Calculated properties

We ran WC on cubic NiCu2Al in F-43m, no. 216 and found that its volume of the unit cell (16 atoms) is 187.2 Å³.
When trigonal GaAl2 in P-3m1, no. 164 is calculated with GGA-PBEsol, the volume of the unit cell (Z = 1) is 49.52 Å³ and the volume per atom is 16.51 Å³.
We ran r²SCAN on ThSe in P-6m2 and found that its volume of the unit cell is 54.48 Å³ and its number of atoms in the cell is 2.
When orthorhombic In2AuSb3 in Imm2, no. 44 is calculated with PET-OMAD-S (machine-learned potential), the volume of the unit cell (Z = 2) is 388.0 Å³.
We ran r²SCAN on Ca2ZnGa in P4/mmm and found that its volume of the unit cell (Z = 1) is 97.36 Å³.
When tetragonal MgGa2GeN4 in I-42m, no. 121 is calculated with GGA-PBEsol (remark: doubtful: it relaxed to a cell whose proportions differ from the given one's by over 8%), the volume of the unit cell (Z = 2) is 184.6 Å³.
When tetragonal LiMgBN2 in I-4m2, no. 119 is calculated with r2SCANh, the volume of the unit cell (10 atoms) is 125.2 Å³ and the volume per atom is 12.52 Å³.
When trigonal In6N4PAs in P3m1, no. 156 is calculated with HSE, the volume of the unit cell is 226.1 Å³ and the number of formula units Z is 1.
When trigonal Sn2S2SeTe in P3m1, no. 156 is calculated with rVV10, the volume of the unit cell is 160.5 Å³ and the number of atoms in the cell is 6.
We ran PET-OMAD-S (machine-learned potential) on NaCl-type lanthanum monoselenide and found that its volume of the unit cell (8 atoms) is 218.2 Å³.
We ran MACE-MPA-0 (machine-learned potential) on rhombohedral MgZn4S3Se2 in R3m, no. 160 and found that its volume of the unit cell (hexagonal axes, 30 atoms) is 666.4 Å³.
We ran HSE on monoclinic strontium orthogermanate (Sr2GeO4) in P2_1/m, no. 11 and found that its volume of the unit cell (14 atoms) is 223.0 Å³ and its volume per atom is 15.93 Å³.
We ran GGA-PBEsol on tetragonal Ca4In2Ga2PN3 in I4mm, no. 107 and found that its volume of the unit cell (24 atoms) is 450.3 Å³.
When tetragonal Pb2SnTiO6 in I4mm, no. 107 is calculated with LDA, the volume of the unit cell is 254.0 Å³ and the number of formula units Z is 2.
When tetragonal Mo4AlSn in I422, no. 97 is calculated with r²SCAN, the volume of the unit cell is 203.1 Å³ and the number of atoms in the cell is 12.
When hexagonal SrLiSi in P6_3/mmc, no. 194 is calculated with HISS, the volume of the unit cell is 148.5 Å³ and the number of formula units Z is 2.
We ran r2SCAN+rVV10 on orthorhombic RuOCl2 in Immm, no. 71 and found that its volume of the unit cell (Z = 2) is 145.3 Å³.
We ran WC on Al2PAs in R3m and found that its volume of the unit cell (hexagonal axes) is 263.8 Å³ and its number of formula units Z is 3.
When tetragonal ScPt6Zn in P4/mmm, no. 123 is calculated with HSEsol, the volume of the unit cell (Z = 1) is 118.4 Å³ and the volume per atom is 14.80 Å³.
We ran GGA-PBEsol on CsCl-type CuZr and found that its volume of the unit cell (Z = 1) is 33.58 Å³ and its volume per atom is 16.79 Å³.
We ran r²SCAN on Ac2Pt in R-3m and found that its volume of the unit cell (hexagonal axes) is 355.0 Å³ and its number of formula units Z is 3.
When GdNbO4 in I41/amd is calculated with SevenNet-0 (machine-learned potential), the volume of the unit cell is 374.0 Å³ and the number of atoms in the cell is 24.
When tetragonal MgPd2Au6 in P4_2/mnm, no. 136 is calculated with r²SCAN, the volume of the unit cell (Z = 2) is 300.8 Å³ and the volume per atom is 16.71 Å³.
When monoclinic ScS2 in P2_1/c, no. 14 is calculated with r2SCAN+rVV10, the volume of the unit cell is 209.2 Å³ and the number of formula units Z is 4.